Computed values

Formula, Symmetry, Theory, Result
PdNi7Ge4, No. 164, HSE06 hybrid DFT, volume of the conventional unit cell 142.7 Å³; number of formula units Z 1
PtMoTe4, P2/m, optB88-vdW, unit cell volume 165.0 Å³; number of formula units Z 1; volume per atom 27.49 Å³